First-principles data

MgMoO4·H2O (P-1), Mo-on-Mg antisite, growth conditions giving the lowest defect formation energy by r2SCAN with HSE06 band edges -> formation energy with the Fermi level at midgap 1.16 eV
film of cadmium telluride (110) on barium oxide (100) by r2SCAN+rVV10 with HSE06 band edges -> valence band lineup (CdTe measured from BaO) 0.639 eV, conduction band lineup (CdTe measured from BaO) -1.30 eV
gold neptunium oxide AuNpO5 (C2/m) by r2SCAN -> E_hull 151 meV atom⁻¹, atomisation energy per atom 4.74 eV/atom, mass density 7.74 g/cm3, formation energy with SOC -1.676 eV/atom
strontium aluminum phosphide Sr3AlP3 (Cmce), Si incorporated on the Al sublattice, growth conditions giving the lowest defect formation energy by r2SCAN+rVV10 with HSE06 band edges (remark: further charges may be stable) -> formation energy with the Fermi level at midgap 0.19 eV
Sr5Al2Si7 (C2/m) by r2SCAN -> elastic tensor component C46 2.6 GPa
crystalline MoTiN2 gate electrode on amorphous alumina, with 4.5 O/nm² at the interface by r2SCAN (remark: a learned potential made the glass) -> Φm of the separated electrode 5.772 eV
Cs2AgSbBr6 double perovskite (Fm-3m), 121Sb Mössbauer spectrum by r2SCAN+rVV10 -> δ(Sb) relative to InSb -9.22 mm/s, nuclear quadrupole coupling constant of antimony 0.00 mm/s
C14H26MnO20S2 (P-1) by r2SCAN+U+rVV10 -> EFG tensor eigenvalue Vzz for Mn 1.83 ×10²¹ V/m², quadrupole asymmetry parameter for manganese 0.79, Mn quadrupolar coupling constant CQ (absolute value) 14.6 MHz, highest nuclear quadrupole resonance frequency of manganese 4.00 MHz, EFG tensor eigenvalue Vzz for S -2.04 ×10²¹ V/m², quadrupole asymmetry parameter for sulfur 0.72
rhodium tin arsenide Rh4SnAs3 (Pm) by r2SCAN -> elastic tensor component C11 247 GPa, elastic tensor component C12 150 GPa, elastic tensor component C13 124 GPa, elastic tensor component C22 219 GPa, elastic tensor component C23 126 GPa, elastic tensor component C33 213 GPa
titanium tungsten nitride TiW3N4 (Pm-3m) by r2SCAN -> D(EF) with spin-orbit interaction 0.56 per eV per atom, cohesive energy Ec including the spin-orbit interaction 6.12 eV/atom
K2Ag(CO3)2 (C2/m) by r2SCAN -> computed Eg^dir 0.48 eV
Sc-Pd-Ag-Zn compound ScPdAgZn (F-43m) by r2SCAN -> average DOS within approximately ±0.2 eV of the Fermi level 0.504 states/eV per atom, ⟨vF⟩ 6.474 10⁵ m/s, unscreened plasma energy averaged over polarisation directions 6.043 eV, product of resistivity and electron mean free path, averaged over directions 9.379 10⁻¹⁶ Ω m²
TiGa3(101) deposited on Sr4P2O(001) by r2SCAN+rVV10 (remark: this method failed a lab check: work of separation) -> work of separation (WoS) 1.23 J m⁻²
Ca-Pt-Ga compound CaPt2Ga2 (P4/nmm) by r2SCAN+rVV10 -> average DOS within approximately ±0.2 eV of the Fermi level 0.414 states/eV per atom
calcium germanide Ca3Ge (Cmcm) by r2SCAN -> elastic tensor component C11 61.6 GPa, elastic tensor component C12 21.3 GPa, elastic tensor component C13 17.0 GPa, elastic tensor component C22 35.5 GPa, elastic tensor component C23 14.8 GPa, elastic tensor component C33 58.1 GPa
La-In-Bi compound LaIn6Bi (Cmmm) by r2SCAN -> ε′(633 nm) -22, imaginary permittivity ε″ at 633 nm 21